First-principles data

[PET-OMat-S (machine-learned potential)] ordered InSb0.5As0.25P0.25 in P-42m: volume of the unit cell = 257.2 Å³, number of atoms in the cell = 8
[DFT (r2SCAN)] Ni: volume of the unit cell (4 atoms) = 42.08 Å³
[MACE-MPA-0 (machine-learned potential)] Zr-Ti-Pd-In compound ZrTiPdIn in P4mm: volume of the unit cell = 75.63 Å³, number of atoms in the cell = 4, volume per atom = 18.91 Å³
[rigid-ion Morse (force field)] Sr2ZrGeO6 in Fm-3m: volume of the unit cell = 506.0 Å³, number of formula units Z = 4
[hybrid DFT (HSE06)] cobalt silicide Co3Si in Pm-3m: volume of the unit cell = 46.19 Å³, number of formula units Z = 1, volume per atom = 11.55 Å³
[DFT (r2SCAN)] La6BO6N3 in Cmcm: volume of the unit cell = 1007 Å³, number of atoms in the cell = 64
[r2SCAN+rVV10] Ba2YAlPo5 in Cmc21: volume of the unit cell (Z = 4) = 1363 Å³, volume per atom = 37.85 Å³
[r2SCAN+D3(BJ)] CS2 in Pnma: volume of the unit cell = 311.5 Å³, number of formula units Z = 4, volume per atom = 25.96 Å³
[vdW-DF-C09] Si-III: volume of the unit cell (16 atoms) = 296.9 Å³, volume per atom = 18.56 Å³
[DFT (r2SCAN)] Sn2GePb in I-42d: volume of the unit cell = 532.8 Å³, number of atoms in the cell = 16
[r2SCAN+U] molybdenum oxide Mo2O5 in Pmmn: volume of the unit cell = 192.6 Å³, number of atoms in the cell = 14, volume per atom = 13.76 Å³
[optB88-vdW] Ti-Nb-Al compound TiNbAl6 in Cmmm: volume of the unit cell = 260.0 Å³, number of atoms in the cell = 16, volume per atom = 16.25 Å³
[DFT-LDA] Ag2HgSnSe2Te2 in C2: volume of the unit cell = 469.3 Å³, number of formula units Z = 2
[DFT (r2SCAN)] beryllium boride BeB2 in P63/mmc: volume of the unit cell (Z = 2) = 38.88 Å³, volume per atom = 6.480 Å³
[r2SCAN+rVV10] SrMg2As2 in P-3m1: volume of the unit cell (5 atoms) = 123.9 Å³, volume per atom = 24.78 Å³
[DFT (PBE)] Mg-Cd-Ga compound MgCdGa in I-4m2: volume of the unit cell = 147.2 Å³, number of atoms in the cell = 6
[MACE-MPA-0 (machine-learned potential)] scandium indium gallium oxide ScIn2GaO6 in R3: volume of the unit cell (hexagonal axes, 30 atoms) = 362.5 Å³, volume per atom = 12.08 Å³
[DFT (r2SCAN)] BaEu2PdO5 in P4/mbm: volume of the unit cell (18 atoms) = 261.4 Å³
[PET-OMat-S (machine-learned potential)] TaW5N6 in P-6m2: volume of the unit cell (Z = 1) = 125.6 Å³
[r2SCAN+rVV10] silver gallium chloride AgGaCl4 in P-42c: volume of the unit cell = 331.0 Å³, number of atoms in the cell = 12, volume per atom = 27.58 Å³
[hybrid DFT (HSE06)] In2B3N2Sb3 in Imm2: volume of the unit cell (Z = 2) = 355.1 Å³
[DFT (r2SCAN)] Sn5ZnS3Se3 in R3: volume of the unit cell (hexagonal axes) = 1111 Å³, number of atoms in the cell = 36
[WC] NaScAs2O7 in C2: volume of the unit cell = 290.3 Å³, number of formula units Z = 2, volume per atom = 13.19 Å³
[MEAM (force field)] Mg-Y compound Mg2Y in I41/amd: volume of the unit cell (Z = 8) = 609.8 Å³
[DFT (PBEsol)] Zn2ZrTi2SnO10 in Cm: volume of the unit cell = 394.5 Å³, number of formula units Z = 2
[DFT (r2SCAN)] ScZrTc4 in P63mc: volume of the unit cell = 202.4 Å³, number of formula units Z = 2
[PET-OMat-S (machine-learned potential)] titanium rhenium silicide Ti3Re4Si in Pmmm: volume of the unit cell = 117.7 Å³, number of formula units Z = 1, volume per atom = 14.71 Å³
[EAM (force field)] Fe-Co-Pt compound FeCoPt2 in Pmmm: volume of the unit cell (4 atoms) = 51.38 Å³, volume per atom = 12.85 Å³
[MACE-MPA-0 (machine-learned potential)] tin selenide SnSe2 in P6222 (remark: doubtful: it relaxed to a cell whose proportions differ from the given one's by over 8%): volume of the unit cell = 394.1 Å³, number of atoms in the cell = 9
[DFT-LDA] Mn2FeSb in F-43m: volume of the unit cell = 200.4 Å³, number of formula units Z = 4
[vdW-DF-cx] ordered RuGa0.5Al0.5 in P4/mmm: volume of the unit cell (4 atoms) = 53.41 Å³, volume per atom = 13.35 Å³
[DFT (PBE)] magnesium zinc oxide MgZnO2 in P3m1: volume of the unit cell = 98.11 Å³, number of formula units Z = 2, volume per atom = 12.26 Å³